Computed values

| Crystal | Symmetry | Functional | Result |
|---|---|---|---|
| AlGa2Mo12Si | Pmmm | r2SCAN | resistivity times mean free path along worst axis 15.7 ×10⁻¹⁶ Ω m² |
| ZnAg3Ca2 | Fmmm | r2SCAN | resistivity times mean free path along worst axis 16.7 ×10⁻¹⁶ Ω m² |
| Zn4Cu3Ti | P4/mmm | r2SCAN | resistivity times mean free path along worst axis 33.2 ×10⁻¹⁶ Ω m² |
| Ni3Cr2Sb(PO4)6 | R3 | r2SCAN+U | resistivity times mean free path along worst axis 255 ×10⁻¹⁶ Ω m²; spin polarisation of current 100 % |